- Zn4TeSe3 [P-43m]: r²SCAN+rVV10 EFG asymmetry (Se) 0.00
- BaMnGe2S6 [C2/c]: DFT-r2SCAN magnetic ordering temperature in the mean-field approximation 66 K, θCW -100 K, energy span of the magnon dispersion 8.6 meV